Computed values

Ta-B amorphous alloy (32 at.% B, balance Ta); r²SCAN (remark: a learned potential made the glass); vibrational contribution to the entropy at 300 K: 3.49 k_B per atom; zero-point energy per atom: 48.8 meV/atom
Fe-B-C amorphous alloy (28 at.% B and 5 at.% C, balance Fe); r²SCAN (remark: a learned potential made the glass); vibrational contribution to the entropy at 300 K: 2.63 k_B per atom; zero-point energy per atom: 57.8 meV/atom
amorphous Al48Hf33Ti19 oxide; r2SCAN+rVV10 (remark: a learned potential made the glass); vibrational contribution to the entropy at 300 K: 1.97 k_B per atom; zero-point energy per atom: 79.7 meV/atom
amorphous hafnium aluminum zirconium titanium oxide (Al/(Hf+Al+Zr+Ti) = 0.19, Zr/(Hf+Al+Zr+Ti) = 0.16, Ti/(Hf+Al+Zr+Ti) = 0.05); r2SCAN+rVV10 (remark: a learned potential made the glass); vibrational contribution to the entropy at 300 K: 2.26 k_B per atom; zero-point energy per atom: 71.9 meV/atom
amorphous zinc indium silicon gallium oxide (In/(Zn+In+Si+Ga) = 0.26, Si/(Zn+In+Si+Ga) = 0.15, Ga/(Zn+In+Si+Ga) = 0.13); r2SCAN+rVV10 (remark: a learned potential made the glass); vibrational contribution to the entropy at 300 K: 2.53 k_B per atom; zero-point energy per atom: 68.8 meV/atom
Fe-B-W-Zr amorphous alloy (20 at.% B, 8 at.% W and 5 at.% Zr, balance Fe); r²SCAN (remark: a learned potential made the glass); vibrational contribution to the entropy at 300 K: 3.10 k_B per atom; zero-point energy per atom: 47.9 meV/atom
Ni-B amorphous alloy (37 at.% B, balance Ni); r²SCAN (remark: a learned potential made the glass); vibrational contribution to the entropy at 300 K: 2.63 k_B per atom; zero-point energy per atom: 58.7 meV/atom
a-Se-Ge-In-As (25 at.% Ge, 20 at.% In and 6 at.% As, balance Se); r2SCAN+rVV10 (remark: a learned potential made the glass); vibrational contribution to the entropy at 300 K: 4.98 k_B per atom; zero-point energy per atom: 24.7 meV/atom
a-IZO (In:Zn = 56:44); r2SCAN+rVV10 (remark: a learned potential made the glass); vibrational contribution to the entropy at 300 K: 2.78 k_B per atom; zero-point energy per atom: 58.4 meV/atom
a-S-Sb-Te (21 at.% Sb and 18 at.% Te, balance S); r2SCAN+rVV10 (remark: a learned potential made the glass); vibrational contribution to the entropy at 300 K: 4.62 k_B per atom; zero-point energy per atom: 31.7 meV/atom
a-Si0.214B0.243N0.543:H (30 at.% H, mass density 2.367 g cm⁻³); r2SCAN+rVV10 (remark: a learned potential made the glass); vibrational contribution to the entropy at 300 K: 0.922 k_B per atom; zero-point energy per atom: 177 meV/atom
a-Sb-Te-Se-Ge (25 at.% Te, 14 at.% Se and 7 at.% Ge, balance Sb); r2SCAN+rVV10 (remark: a learned potential made the glass); vibrational contribution to the entropy at 300 K: 5.74 k_B per atom; zero-point energy per atom: 19.1 meV/atom
a-Se-S-As-Te (26 at.% S, 16 at.% As and 10 at.% Te, balance Se); r2SCAN+rVV10 (remark: a learned potential made the glass); vibrational contribution to the entropy at 300 K: 4.98 k_B per atom; zero-point energy per atom: 28.6 meV/atom
a-Se-Ge-Sb (38 at.% Ge and 19 at.% Sb, balance Se); r2SCAN+rVV10 (remark: a learned potential made the glass); vibrational contribution to the entropy at 300 K: 4.96 k_B per atom; zero-point energy per atom: 25.3 meV/atom
amorphous tantalum yttrium oxide (Y/(Ta+Y) = 0.29); r2SCAN+rVV10 (remark: a learned potential made the glass); vibrational contribution to the entropy at 300 K: 2.49 k_B per atom; zero-point energy per atom: 69.3 meV/atom
Co-Nb-Hf-Si amorphous alloy (20 at.% Nb, 10 at.% Hf and 5 at.% Si, balance Co); r²SCAN (remark: a learned potential made the glass); vibrational contribution to the entropy at 300 K: 3.84 k_B per atom; zero-point energy per atom: 33.7 meV/atom
amorphous Nb78La8Ta8Si6 oxide; r2SCAN+rVV10 (remark: a learned potential made the glass); vibrational contribution to the entropy at 300 K: 2.38 k_B per atom; zero-point energy per atom: 72.4 meV/atom
a-Ti-Hf-O (cation ratio Ti:Hf = 63:37); r2SCAN+rVV10 (remark: a learned potential made the glass); vibrational contribution to the entropy at 300 K: 2.19 k_B per atom; zero-point energy per atom: 72.5 meV/atom
amorphous yttrium aluminum hafnium oxide (Al/(Y+Al+Hf) = 0.15, Hf/(Y+Al+Hf) = 0.13); r2SCAN+rVV10 (remark: a learned potential made the glass); vibrational contribution to the entropy at 300 K: 2.43 k_B per atom; zero-point energy per atom: 64.5 meV/atom
Ti-Ni amorphous alloy (36 at.% Ni, balance Ti); r²SCAN (remark: a learned potential made the glass); vibrational contribution to the entropy at 300 K: 3.73 k_B per atom; zero-point energy per atom: 34.5 meV/atom
amorphous Al69Si31 oxide; r2SCAN+rVV10 (remark: a learned potential made the glass); vibrational contribution to the entropy at 300 K: 1.62 k_B per atom; zero-point energy per atom: 95.5 meV/atom
W-Co-Si-Zr amorphous alloy (12 at.% Co, 12 at.% Si and 8 at.% Zr, balance W); r²SCAN (remark: a learned potential made the glass); vibrational contribution to the entropy at 300 K: 4.20 k_B per atom; zero-point energy per atom: 30.9 meV/atom
amorphous silicon aluminum oxide (Si0.83Al0.17O1.915); r2SCAN+rVV10 (remark: a learned potential made the glass); vibrational contribution to the entropy at 300 K: 1.70 k_B per atom; zero-point energy per atom: 103 meV/atom
amorphous tantalum barium gallium germanium oxide (Ba/(Ta+Ba+Ga+Ge) = 0.19, Ga/(Ta+Ba+Ga+Ge) = 0.17, Ge/(Ta+Ba+Ga+Ge) = 0.12); r2SCAN+rVV10 (remark: a learned potential made the glass); vibrational contribution to the entropy at 300 K: 2.62 k_B per atom; zero-point energy per atom: 68.7 meV/atom